r2SCAN run on CGaTa₂ MAX phase, (0001) face (remark: on the Ta side of (0001), next to Ta) finished: kinetic barrier to dissociation of surface-bound N₂ with the r2SCAN meta-GGA = 0.68 eV, r²SCAN co-adsorption energy of adjacent N₂ fragments = -5.31 eV